Within TPSSh, PbGe2SeTe2 [Immm] is found to have a theoretical smallest direct gap of 0.807 eV. SrMgB2O5 [P21/c] was studied in r2SCAN, where its quadrupole coupling size (Mg) equals 8.74 MHz and its highest NQR line (Mg) equals 2.50 MHz. Within r²SCAN+U, Cu3Mo2O8(OH)2 [P21/c] is found to have an energy above hull of 0.0 meV/atom and a density of 4.31 g/cm³. As measured, it has a density of 4.26 g/cm³ (lindgrenite, single crystal, measured specific gravity). RuRh4Al5 [P4/mmm] was studied in PBEsol, where its energy of formation equals -1.02 eV/atom. Within PBEsol, LiScSeTe [R3m] (remark: without LO-TO splitting) is found to have a top optical phonon of 349 cm-1. Within r²SCAN+rVV10, Ba3CeInS6 [R-3c] is found to have an electron density of states mass of 14 m_e, an effective density of conduction states at 300 K of 1.3e+21 per cm³, a distance to the next conduction band of its spin of 0.00 eV, a hole density of states mass of 17 m_e, an effective density of valence states at 300 K of 1.8e+21 per cm³ and a distance to the next valence band of its spin of 1.77 eV. Tb2Pt7In16 [Cmmm] was studied in r2SCAN, where its plasma frequency equals 3.91 eV, its rms Fermi velocity equals 5.71 ×10⁵ m/s, its resistivity times mean free path equals 20.2 ×10⁻¹⁶ Ω m², its lowest plasma frequency equals 2.55 eV, its highest plasma frequency equals 5.53 eV and its resistivity times mean free path along best axis equals 10.9 ×10⁻¹⁶ Ω m². UAs [Pm-3m] was studied in r2SCAN, where its interband ε2 (0.5 eV) equals 32, its interband ε2 (0.75 eV) equals 22, its interband ε2 (1 eV) equals 22, its interband ε2 (1.25 eV) equals 22, its interband ε2 (1.5 eV) equals 22 and its interband ε2 (2 eV) equals 22. Within r²SCAN with HSE06 band edges, selenium-site nitrogen (N_Se) in CdZn3Se4 [P-43m] is found to have a transition level above valence band (0/-1) of 0.11 eV and a transition level below conduction band (0/-1) of 1.99 eV. AgAuCuVTe4 [P222] was studied in r²SCAN+SOC, where its energy of formation equals -0.24 eV/atom. AgAuTa2S4 [P-3m1] was studied in r2SCAN, where its wavelength (dip in reflectance) equals 440 nm and its reflectance (dip in reflectance) equals 24 %. Within r²SCAN+D3(BJ), NbPt4Se8Te2 [P3m1] is found to have a lattice constant a of 3.732 Å, a lattice constant c of 27.90 Å, a density of 8.686 g/cm³, a mean distance to the nearest neighbour of 2.560 Å, a shortest distance from Nb to its first shell of neighbours of 2.630 Å and a longest distance from Nb to its first shell of neighbours of 2.824 Å. C5H2Cl2N4 [P2_12_12_1] was studied in HSE06, where its theoretical band gap equals 4.29 eV. Ca2YAgAsBr5 [P-3m1] was studied in TASK, where its theoretical band gap equals 2.42 eV. Within r2SCAN, Zr4NiAu [P4/mcc] is found to have an absorption of a small sphere in water (400 to 700 nm) of 17 μm²/μm³ and an absorption of a small sphere in water (700 to 1350 nm) of 3.9 μm²/μm³. W substituting for Ag in Ti2Ag [I4/mmm] (1 in 9) was studied in rev-vdW-DF2 (remark: doubtful: it includes the strain energy of another functional's geometry), where its substitution energy equals 0.96 eV.